Calculated properties

According to r²SCAN, Zr(C2O4)(OH)2 [#15] (temp. 300 K) has a frequency at 50% cumulative lattice thermal conductivity for 100 nm grains of 80 cm⁻¹ and a frequency at 90% cumulative lattice thermal conductivity for 100 nm grains of 214 cm⁻¹.
According to r²SCAN, BiMg2IrO8 [Cmmm] (at 600 K) has a frequency at 50% cumulative lattice thermal conductivity for 100 nm grains of 80 cm⁻¹ and a frequency at 90% cumulative lattice thermal conductivity for 100 nm grains of 210 cm⁻¹.
At the r²SCAN level, PtScTaO6 [#102] (temp. 300 K) shows a frequency at 50% cumulative lattice thermal conductivity for 100 nm grains of 88 cm⁻¹ and a frequency at 90% cumulative lattice thermal conductivity for 100 nm grains of 205 cm⁻¹.
At the r2SCAN+U level, NbV3O8 [#8] (temp. 300 K) shows a frequency at 50% cumulative lattice thermal conductivity for 100 nm grains of 88 cm⁻¹ and a frequency at 90% cumulative lattice thermal conductivity for 100 nm grains of 295 cm⁻¹.
At the r2SCAN+rVV10 level, InGeSe3 [#162] (temp. 300 K) shows a frequency at 50% cumulative lattice thermal conductivity for 100 nm grains of 43 cm⁻¹ and a frequency at 90% cumulative lattice thermal conductivity for 100 nm grains of 84 cm⁻¹.
According to r²SCAN, CaCu2O4 [#88] (temp. 600 K) has a frequency at 50% cumulative lattice thermal conductivity for 100 nm grains of 95 cm⁻¹ and a frequency at 90% cumulative lattice thermal conductivity for 100 nm grains of 211 cm⁻¹.
According to r2SCAN+U, Mg6ZnCoO8 [#123] (temp. 600 K) has a frequency at 50% cumulative lattice thermal conductivity for 100 nm grains of 190 cm⁻¹ and a frequency at 90% cumulative lattice thermal conductivity for 100 nm grains of 415 cm⁻¹.
According to r2SCAN+U, MnGaTeO6 [#15] (temp. 600 K) has a frequency at 50% cumulative lattice thermal conductivity for 100 nm grains of 91 cm⁻¹ and a frequency at 90% cumulative lattice thermal conductivity for 100 nm grains of 279 cm⁻¹.
At the r²SCAN level, KSi [#142] (temp. 300 K) shows a frequency at 50% cumulative lattice thermal conductivity for 100 nm grains of 37 cm⁻¹ and a frequency at 90% cumulative lattice thermal conductivity for 100 nm grains of 102 cm⁻¹.
At the r²SCAN level, Ca2NCl [#166] (temp. 600 K) shows a frequency at 50% cumulative lattice thermal conductivity for 100 nm grains of 120 cm⁻¹ and a frequency at 90% cumulative lattice thermal conductivity for 100 nm grains of 260 cm⁻¹.
At the r²SCAN level, CsK2AuO2 [#62] (temp. 300 K) shows a frequency at 50% cumulative lattice thermal conductivity for 100 nm grains of 32 cm⁻¹ and a frequency at 90% cumulative lattice thermal conductivity for 100 nm grains of 139 cm⁻¹.
According to r2SCAN+rVV10, KScTeSe [#160] (temp. 300 K) has a frequency at 50% cumulative lattice thermal conductivity for 100 nm grains of 72 cm⁻¹ and a frequency at 90% cumulative lattice thermal conductivity for 100 nm grains of 155 cm⁻¹.
At the r2SCAN+U level, MgMnGa2O6 [R3] (at 300 K) shows a frequency at 50% cumulative lattice thermal conductivity for 100 nm grains of 110 cm⁻¹ and a frequency at 90% cumulative lattice thermal conductivity for 100 nm grains of 259 cm⁻¹.
At the r2SCAN+rVV10 level, SnGe2As3 [C2/m] (at 600 K) shows a frequency at 50% cumulative lattice thermal conductivity for 100 nm grains of 54 cm⁻¹ and a frequency at 90% cumulative lattice thermal conductivity for 100 nm grains of 101 cm⁻¹.
According to r2SCAN+rVV10, BaCaZnBi2 [#36] (temp. 600 K) has a frequency at 50% cumulative lattice thermal conductivity for 100 nm grains of 39 cm⁻¹ and a frequency at 90% cumulative lattice thermal conductivity for 100 nm grains of 100 cm⁻¹.
According to r²SCAN, SrAlSiN3 [#4] (temp. 300 K) has a frequency at 50% cumulative lattice thermal conductivity for 100 nm grains of 139 cm⁻¹ and a frequency at 90% cumulative lattice thermal conductivity for 100 nm grains of 444 cm⁻¹.
At the r2SCAN+rVV10 level, MgHgTe2 [#122] (temp. 300 K) shows a frequency at 50% cumulative lattice thermal conductivity for 100 nm grains of 31 cm⁻¹ and a frequency at 90% cumulative lattice thermal conductivity for 100 nm grains of 79 cm⁻¹.
At the r²SCAN level, zircon-type TmVO4 (temp. 300 K) shows a frequency at 50% cumulative lattice thermal conductivity for 100 nm grains of 80 cm⁻¹ and a frequency at 90% cumulative lattice thermal conductivity for 100 nm grains of 309 cm⁻¹.
According to r²SCAN, KHSeO3 [#2] (temp. 300 K) has a frequency at 50% cumulative lattice thermal conductivity for 100 nm grains of 50 cm⁻¹.
At the r2SCAN+U level, BiNiTaO6 [#102] (temp. 300 K) shows a frequency at 50% cumulative lattice thermal conductivity for 100 nm grains of 77 cm⁻¹ and a frequency at 90% cumulative lattice thermal conductivity for 100 nm grains of 246 cm⁻¹.
According to r²SCAN, MgCdGe2P4 [#82] (temp. 600 K) has a frequency at 50% cumulative lattice thermal conductivity for 100 nm grains of 57 cm⁻¹ and a frequency at 90% cumulative lattice thermal conductivity for 100 nm grains of 155 cm⁻¹.
According to r2SCAN+rVV10, MgPSeS2 [C2/m] (at 600 K) has a frequency at 50% cumulative lattice thermal conductivity for 100 nm grains of 55 cm⁻¹ and a frequency at 90% cumulative lattice thermal conductivity for 100 nm grains of 106 cm⁻¹.
According to r²SCAN, SrGeOS2 [#19] (temp. 600 K) has a frequency at 50% cumulative lattice thermal conductivity for 100 nm grains of 47 cm⁻¹ and a frequency at 90% cumulative lattice thermal conductivity for 100 nm grains of 289 cm⁻¹.
At the r²SCAN level, Mg2ZnSe2S [Cmc21] (at 600 K) shows a frequency at 50% cumulative lattice thermal conductivity for 100 nm grains of 55 cm⁻¹ and a frequency at 90% cumulative lattice thermal conductivity for 100 nm grains of 114 cm⁻¹.